Within r2SCAN + spin-orbit coupling, tetragonal CoPd12Cu3 in P4/mmm is found to have an orbital moments (spins along c, Co) of 0.087 μB. Within r2SCAN, orthorhombic SrPd5Ga2 in Immm is found to have a shear modulus of 42.5 GPa, a Young's modulus of 113 GPa, a Poisson ratio of 0.33, a density of 8.82 g/cm³, a hydrostatic bulk modulus of 110 GPa and a universal anisotropy index of 0.35.